At the DFT-r2SCAN level, Sr4CaAu2O8 (I4/mmm) shows an electron eff. mass (ab plane) of 0.44 m0 and a m$_e$*[001] of 3.2 m0.